formula & space group & case & method & remark & result & expt. \\
\hline
Ta$_2$VO$_4$ & #58 & - & r2SCAN & - & net moment 0.00 μB per atom & - \\
Co$_2$Ni$_7$H$_3$ & #162 & - & r2SCAN & - & volume 8.4 Å³ per atom & - \\
Mn$_6$CuSb$_6$ & #189 & - & r2SCAN & - & largest atomic moment 3.91 μB; magnetisation 0.98 T; size of the spin polarisation at Fermi level 4 %; lead of parallel spins over the best other order 70 meV per magnetic atom & - \\
In$_2$O & #164 & - & HSE06+D3 & - & energy of formation -0.60 eV per atom & - \\
PrBr & P63/mmc & - & PET-OMat, quasi-harmonic to first order (on a structure that the potential relaxed and DFT didn't) & - & mean linear thermal expansion at 300 K by a learned potential 26.4 10⁻⁶/K; thermal expansion along a at 300 K by a learned potential 17.1 10⁻⁶/K; thermal expansion along b at 300 K by a learned potential 17.1 10⁻⁶/K; thermal expansion along c at 300 K by a learned potential 44.9 10⁻⁶/K & - \\
NaN$_3$ & #166 & +1% uniaxial strain along [11-20] & r2SCAN & - & volume 14.3 Å³ per atom & - \\
LiScO$_2$ & #141 & - & a calculation of effective masses (r2SCAN on HSE06's structure, without spin-orbit coupling) & - & distance from the holes' edge to the other spin's 0.00 eV & - \\
GdPtAl$_3$ & #107 & - & r2SCAN & - & density 7.48 g/cm³; cohesive energy 4.97 eV/atom; states at Fermi level 0.42 per eV per atom & - \\
BN & P-6m2 & - & PBEsol on HSE06 bands with spin–orbit coupling & - & electron mobility at 300 K (mean over directions) 35.35 cm²/(V s); electron mobility at 300 K (in the basal plane) 50.94 cm²/(V s); electron mobility at 300 K (along c) 4.183 cm²/(V s); hole mobility at 300 K (mean over directions) 92.44 cm²/(V s); hole mobility at 300 K (in the basal plane) 134.4 cm²/(V s); hole mobility at 300 K (along c) 8.573 cm²/(V s) & BN (cubic, F-43m): hole mobility 500 cm²/(V s) (300 K, p-type, acceptor concentration 5e18 cm-3), hole mobility 500 cm²/(V s) (300 K); BN (zincblende, F-43m): electron mobility 200 cm²/(V s) (n-type, highest achieved, donor density 6e16 cm-3) \\
tetragonal TlSe & - & - & r2SCAN+rVV10 & - & lowest optical vibration at Γ 20 cm⁻¹; highest vibration at Γ, with the longitudinal shift 197 cm⁻¹ & - \\
Li(NH$_3$)Br & #11 & - & r2SCAN+rVV10 & - & net moment 0.00 μB per atom & - \\
Rb2BaHg2F4 & Cmmm & - & r2SCAN+rVV10 & - & density 5.75 g/cm³; cohesive energy 3.47 eV/atom & - \\
GaMoF$_6$ & #148 & - & r2SCAN+U & the magnetic order is undecided & largest atomic moment 1.78 μB; magnetisation 0.34 T; lead of parallel spins over the best other order 0.0 meV per magnetic atom & - \\
Cs$_3$CuTeS$_9$ & #64 & - & HSE06 & - & theoretical least direct gap 2.36 eV & - \\
SrAl$_2$H$_2$ & #164 & - & PBEsol & - & density 2.99 g/cm³; states at Fermi level 0.06 per eV per atom & - \\
Ti$_3$NbN$_4$ & #221 & - & r2SCAN & - & volume 9.8 Å³ per atom & - \\